Q: What does r2SCAN give for Ta2CP (P63/mmc)?
A: The unit cell volume (Z = 2) is 107.8 Å³.

Task: estimate the Stillinger-Weber (force field) result for HgZnS2 (P63mc).
Answer: conventional cell volume 178.5 Å³ and number of formula units Z 2

Task: estimate the r2SCAN result for Fe2OsAl (P42/mmc).
Answer: unit cell volume 103.4 Å³ and number of formula units Z 2

Q: What does r2SCAN+rVV10 give for HgW2Se4 (Pmm2)?
A: The unit cell volume (7 atoms) is 176.8 Å³.

Q: What does PET-OMat-S (machine-learned potential) give for InGaAl2 (Pm)?
A: The volume of the unit cell is 161.6 Å³ and the number of atoms in the cell is 8.

Q: What does r2SCAN give for RuReO4 (P21)?
A: The unit-cell volume is 127.9 Å³, the number of atoms in the cell is 12 and the volume per atom is 10.66 Å³.

Task: estimate the LDA result for As1 Cs2 K2 Mg4 Sb3 (I4mm, no. 107).
Answer: unit-cell volume 748.6 Å³, number of formula units Z 2 and volume per atom 31.19 Å³

Q: What does PBEsol give for praseodymium sesquioxide (P-3m1, no. 164)?
A: The volume of the conventional unit cell is 72.50 Å³, the number of formula units Z is 1 and the volume per atom is 14.50 Å³.

Task: estimate the r2SCAN result for Hf1 Nb3 O8 (Pmmm, no. 47).
Answer: cell volume V 143.9 Å³, number of formula units Z 1 and volume per atom 11.99 Å³

Task: estimate the r2SCAN result for Au3 Cu1 Zn4 (R-3m, no. 166).
Answer: unit cell volume (hexagonal axes) 357.8 Å³ and number of atoms in the cell 24

Task: estimate the r2SCAN result for Au1 Ce1 Pb1 (P6_3/mmc, no. 194).
Answer: unit cell volume 160.2 Å³ and number of atoms in the cell 6

Q: What does HSE06 give for clinopyroxene NaInGe2O6?
A: The unit cell volume (Z = 4) is 508.8 Å³.

Task: estimate the r2SCAN result for magnesium metavanadate (C2/m, no. 12).
Answer: unit cell volume 233.3 Å³ and number of atoms in the cell 18

Q: What does SevenNet-l3i5 (machine-learned potential) give for Ge1 O8 Si1 Sn2 (P1, no. 1)?
A: The conventional cell volume is 228.4 Å³, the number of formula units Z is 1 and the volume per atom is 19.03 Å³.

Task: estimate the WC result for gamma′-Pt3Al.
Answer: unit cell volume 58.68 Å³ and number of formula units Z 1

Q: What does PET-OMAD-S (machine-learned potential) give for S1 Se1 Zn2 (Cm, no. 8)?
A: The cell volume (16 atoms) is 331.6 Å³.

Task: estimate the r2SCAN result for Ba1 Pt2 Zn4 (I4/mmm, no. 139).
Answer: volume of the unit cell 244.8 Å³ and number of atoms in the cell 14

Task: estimate the r2SCANh result for Au1 Bi1 O2 (Immm, no. 71).
Answer: unit-cell volume (Z = 4) 284.8 Å³

Q: What does PET-OMat-S (machine-learned potential) give for RuRh3Co2 (P3m1)?
A: The unit cell volume is 78.79 Å³ and the number of formula units Z is 1.

Q: What does PET-MAD-S 1.6 (machine-learned potential) give for barium hexafluoroplumbate(IV) (R-3, no. 148)?
A: The unit cell volume (hexagonal axes, Z = 3) is 362.0 Å³.

Q: What does rigid-ion Morse (force field) give for BaSr2Ti3O9 (P3m1) (remark: doubtful)?
A: The unit cell volume (Z = 1) is 184.9 Å³.

Q: What does r2SCAN give for C15 ZrZn2?
A: The unit cell volume is 398.2 Å³, the number of atoms in the cell is 24 and the volume per atom is 16.59 Å³.

Q: What does SCAN+rVV10 give for TiBi (P4/nmm)?
A: The volume of the unit cell (4 atoms) is 94.25 Å³.

Q: What does PBEsol+U give for Be1 Cd4 S5 (I-4m2, no. 119)?
A: The conventional cell volume (Z = 2) is 447.8 Å³ and the volume per atom is 22.39 Å³.